First-principles data

- RhP3O9 [Cc, no. 9]: DFT-r2SCAN elastic tensor component C11 133 GPa, elastic tensor component C12 55.4 GPa, elastic tensor component C13 33.6 GPa, elastic tensor component C22 156 GPa, elastic tensor component C23 57.9 GPa, elastic tensor component C33 103 GPa
- strontium tin telluride (Sr4SnTe5) [I4, no. 79]: r2SCAN+rVV10 elastic tensor component C16 -13.1 GPa
- Mo8O23 [P2/c]: r2SCAN+U elastic tensor component C11 235 GPa, elastic tensor component C12 59.7 GPa, elastic tensor component C13 108 GPa, elastic tensor component C22 99.1 GPa, elastic tensor component C23 50.8 GPa, elastic tensor component C33 183 GPa
- rubidium copper niobium chloride (RbCuNb3Cl9) [P-1, no. 2]: DFT-r2SCAN elastic tensor component C11 48.9 GPa, elastic tensor component C12 14.9 GPa, elastic tensor component C13 15.1 GPa, elastic tensor component C22 40.2 GPa, elastic tensor component C23 15.1 GPa, elastic tensor component C33 46.5 GPa
- cubic CaZrF6 [Fm-3m]: DFT-r2SCAN elastic tensor component C11 162 GPa, elastic tensor component C12 10.7 GPa, elastic tensor component C44 8.5 GPa
- intermetallic TiFeGa5 [P4/mmm, no. 123]: DFT-r2SCAN elastic tensor component C11 199 GPa, elastic tensor component C12 40.4 GPa, elastic tensor component C13 79.8 GPa, elastic tensor component C33 176 GPa, elastic tensor component C44 57.0 GPa, elastic tensor component C66 45.7 GPa
- CaNiAl9 [P63/mmc]: DFT-r2SCAN elastic tensor component C11 116 GPa, elastic tensor component C12 58.7 GPa, elastic tensor component C13 49.4 GPa, elastic tensor component C33 182 GPa, elastic tensor component C44 47.2 GPa
- Sb4Te3Se3 [Cm]: r2SCAN+rVV10 elastic tensor component C11 33.9 GPa, elastic tensor component C12 15.9 GPa, elastic tensor component C13 19.7 GPa, elastic tensor component C22 84.5 GPa, elastic tensor component C23 23.1 GPa, elastic tensor component C33 77.3 GPa
- inverse spinel dicobalt titanate [Imma, no. 74]: r2SCAN+U elastic tensor component C11 251 GPa, elastic tensor component C12 98.9 GPa, elastic tensor component C13 149 GPa, elastic tensor component C22 332 GPa, elastic tensor component C23 137 GPa, elastic tensor component C33 226 GPa
- NiSi3P2 [P1, no. 1]: DFT-r2SCAN elastic tensor component C11 189 GPa, elastic tensor component C12 70.0 GPa, elastic tensor component C13 83.5 GPa, elastic tensor component C22 254 GPa, elastic tensor component C23 48.9 GPa, elastic tensor component C33 222 GPa
- lithium tantalum oxide (Li7TaO6) [R3, no. 146]: DFT-r2SCAN elastic tensor component C11 173 GPa, elastic tensor component C12 62.8 GPa, elastic tensor component C13 66.7 GPa, elastic tensor component C33 194 GPa, elastic tensor component C44 82.0 GPa, elastic tensor component C14 9.5 GPa
- zirconium platinum carbide (Zr4PtC2) [Cmcm, no. 63]: DFT-r2SCAN elastic tensor component C44 88.5 GPa, elastic tensor component C55 104 GPa, elastic tensor component C66 120 GPa
- strontium lanthanum niobium oxide (Sr3LaNb3O12) [R3, no. 146]: DFT-r2SCAN elastic tensor component C15 -6.9 GPa
- Ga2Al2As2O9 [Pbam, no. 55]: DFT-r2SCAN elastic tensor component C44 85.8 GPa, elastic tensor component C55 71.8 GPa, elastic tensor component C66 85.5 GPa
- Hg2CdO2(SeO4) [P-1, no. 2]: DFT-r2SCAN elastic tensor component C44 12.0 GPa, elastic tensor component C55 9.1 GPa, elastic tensor component C66 20.7 GPa, elastic tensor component C14 -5.4 GPa, elastic tensor component C15 2.3 GPa, elastic tensor component C16 -5.3 GPa
- ScMg5Pd6 [P2/m]: DFT-r2SCAN elastic tensor component C11 164 GPa, elastic tensor component C12 95.3 GPa, elastic tensor component C13 56.2 GPa, elastic tensor component C22 122 GPa, elastic tensor component C23 94.7 GPa, elastic tensor component C33 163 GPa